{"formula": "BaP", "sg": "P-6m2", "xc": "PBEsol", "cell volume V (4 atoms) [Å³]": 128.9}
{"formula": "monoclinic AgNCO", "sg": "Pm", "xc": "HSE06+D3", "unit cell volume (Z = 2) [Å³]": 119.3, "volume per atom [Å³]": 14.91}
{"formula": "rhombohedral cadmium mercury selenide Cd5Hg2Se7", "sg": "R3m", "xc": "PBEsol", "cell volume V (hexagonal axes, Z = 3) [Å³]": 1196, "volume per atom [Å³]": 28.47}
{"formula": "orthorhombic ordered Mg0.5Zn0.5O", "sg": "Pmn2_1", "xc": "SevenNet-l3i5 (machine-learned potential)", "volume of the unit cell (8 atoms) [Å³]": 98.63}
{"formula": "trigonal MgSiN2", "sg": "P3m1", "xc": "PBE", "cell volume V (Z = 1) [Å³]": 44.34, "volume per atom [Å³]": 11.09}
{"formula": "cubic PdPtIn2 intermetallic", "sg": "Fm-3m", "xc": "BEEF-vdW", "unit-cell volume (16 atoms) [Å³]": 296.8}
{"formula": "LaNbF7", "sg": "Pmmn", "xc": "r2SCAN+rVV10", "volume of the unit cell [Å³]": 246.1, "number of formula units Z": 2}
{"formula": "trigonal barium strontium indium oxide BaSrIn4O8", "sg": "P-31m", "xc": "MACE-MPA-0 (machine-learned potential)", "cell volume V [Å³]": 256.9, "number of formula units Z": 1, "volume per atom [Å³]": 18.35}
{"formula": "LiHoPtSn", "sg": "F-43m", "xc": "PBE", "volume of the conventional unit cell [Å³]": 302.4, "number of formula units Z": 4, "volume per atom [Å³]": 18.90}
{"formula": "cubic AuNi7 intermetallic", "sg": "Fm-3m", "xc": "PET-OMat-S (machine-learned potential)", "unit cell volume (32 atoms) [Å³]": 375.4}
{"formula": "tetragonal HfNbZnIn intermetallic", "sg": "P4mm", "xc": "mBEEF", "volume of the unit cell (4 atoms) [Å³]": 72.92}
{"formula": "rhombohedral P4S10", "sg": "R3", "xc": "r2SCAN+D4", "volume of the conventional unit cell (hexagonal axes, Z = 3) [Å³]": 1267}